Computed values

Within r²SCAN, Y₃InS₆ [Pnnm, #58] is found to have a mean on site force constant (Y) of 121 N/m, a mean on site force constant (In) of 136 N/m and a mean on site force constant (S) of 113 N/m.
Within r²SCAN, LaAu₂Si₂ [I4/mmm, #139] is found to have a mean on site force constant (La) of 102 N/m, a mean on site force constant (Au) of 71 N/m and a mean on site force constant (Si) of 125 N/m.
Within r2SCAN+U, CoGe(BO₃)₂ [R3̄, #148] is found to have a mean on site force constant (Co) of 163 N/m, a mean on site force constant (Ge) of 428 N/m, a mean on site force constant (B) of 625 N/m and a mean on site force constant (O) of 371 N/m.
erbium aluminum garnet (Er₃Al₅O₁₂) [Ia3̄d, #230] was studied in r²SCAN, where its mean on site force constant (Er) equals 254 N/m, its mean on site force constant (Al) equals 397 N/m and its mean on site force constant (O) equals 261 N/m.
Within r²SCAN, Ba2LaAsO6 [Fm-3m] is found to have a mean on site force constant (Ba) of 86 N/m, a mean on site force constant (La) of 248 N/m, a mean on site force constant (As) of 494 N/m and a mean on site force constant (O) of 173 N/m.
LiGaV₄O₈ [I4̄, #82] was studied in r2SCAN+U, where its mean on site force constant (Li) equals 76 N/m, its mean on site force constant (Ga) equals 306 N/m, its mean on site force constant (V) equals 315 N/m and its mean on site force constant (O) equals 225 N/m.
Within r²SCAN, NdMg₁₂ [I4/mmm, #139] is found to have a mean on site force constant (Nd) of 52 N/m and a mean on site force constant (Mg) of 56 N/m.
Within r²SCAN, V₃GaC₂ [P6₃/mmc, #194] is found to have a mean on site force constant (V) of 277 N/m, a mean on site force constant (Ga) of 110 N/m and a mean on site force constant (C) of 292 N/m.
Within r²SCAN, lithium copper pyrophosphate (Li₂CuP₂O₇) [C2/c, #15] is found to have a mean on site force constant (Li) of 80 N/m, a mean on site force constant (Cu) of 238 N/m, a mean on site force constant (P) of 1025 N/m and a mean on site force constant (O) of 371 N/m.
zirconium monogermanide (ZrGe) [Pnma, #62] was studied in r²SCAN, where its mean on site force constant (Zr) equals 173 N/m and its mean on site force constant (Ge) equals 156 N/m.
Within r²SCAN, Ca₂NbWN₅ [Cmc2₁, #36] is found to have a mean on site force constant (Ca) of 115 N/m, a mean on site force constant (Nb) of 409 N/m, a mean on site force constant (W) of 760 N/m and a mean on site force constant (N) of 253 N/m.
Within r²SCAN, lithium hexafluoroaurate (LiAuF₆) [R3̄, #148] is found to have a mean on site force constant (Li) of 40 N/m, a mean on site force constant (Au) of 999 N/m and a mean on site force constant (F) of 165 N/m.